DFT results

Compound, Space group, Method, Heat of formation [eV atom⁻¹]
IrOsSiP7, P1, DFT (r2SCAN), -0.52